DFT results

Within HSE06+D3, FInO3Te [P2_1/c] is found to have a volume of the conventional unit cell of 341.3 Å³ and a number of atoms in the cell of 24.